DFT results

compound  space group  functional  result
LiCoF4  #141  PBE+U  cell volume (24 atoms) 300.1 Å³; volume per atom 12.50 Å³
HgBa2MnO4  P4/mmm  SevenNet-l3i5 (machine-learned potential)  cell volume (8 atoms) 148.6 Å³; volume per atom 18.57 Å³
NaGeAsO5  #15  DFT (r2SCAN)  cell volume (32 atoms) 346.9 Å³
Zr3Te  #221  DFT (r2SCAN)  cell volume 87.55 Å³; number of formula units Z 1
Sr6N3H2Cl  #164  DFT (r2SCAN)  cell volume 250.4 Å³; number of formula units Z 1
K2SrZn2S4  C2/m  DFT (r2SCAN)  cell volume (Z = 2) 460.8 Å³
ScMnPt2  P4/mmm  DFT (PBEsol)  cell volume 61.44 Å³; number of atoms in the cell 4
LaYGe2  #38  DFT (r2SCAN)  cell volume (8 atoms) 200.3 Å³